DFT results

Task: estimate the GGA-PBE result for O2PdRh delafossite.
Answer: formation energy per atom -0.6 eV/atom

Task: estimate the optB86b-vdW result for MgSnSr [P63mc, No. 186].
Answer: formation energy per atom -0.6 eV/atom

Task: estimate the HSE result for CsMoO3(OH) [P21/c].
Answer: formation energy per atom -1.8 eV/atom

Q: What does r²SCAN give for double perovskite Ba2MgO6Os?
A: The formation energy per atom is -2.5 eV/atom.

Q: What does r²SCAN+D4 give for alpha-GaGeTe?
A: The formation energy per atom is -0.3 eV/atom.

Q: What does r²SCAN give for CoFe3LuSc [P63mc, No. 186]?
A: The formation energy per atom is -0.2 eV/atom.

Q: What does r²SCAN give for half-Heusler HfPdSn?
A: The formation energy per atom is -0.8 eV/atom.

Q: What does r²SCAN give for Cs3AsCl6 [R-3c]?
A: The formation energy per atom is -1.7 eV/atom.

In the lab, O2Sn (tetragonal, P42/mnm) shows a formation enthalpy of -580.7 kJ/mol (298 K).
Task: estimate the rSCAN result for anatase-type O2Sn (remark: doubtful: it includes the strain energy of another functional's geometry).
Answer: formation energy per atom -1.9 eV/atom

Q: What does r²SCAN+rVV10 give for CsHgScSe3 [Cmcm, No. 63]?
A: The formation energy per atom is -1.3 eV/atom.

Task: estimate the r²SCAN result for Ag3O4V [Pmn21, No. 31].
Answer: formation energy per atom -1.2 eV/atom

Q: What does r²SCAN+rVV10 give for CsLiTe [Pmma, No. 51]?
A: The formation energy per atom is -1.1 eV/atom.